TiFeCoSn (R-3m) | r²SCAN | unit cell volume (hexagonal axes, 24 atoms): 337.2 Å³
Ag<sub>2</sub>FeSnS<sub>4</sub> (Fmm2) | GGA-PBEsol | unit cell volume (Z = 4): 697.9 Å³ | volume per atom: 21.81 Å³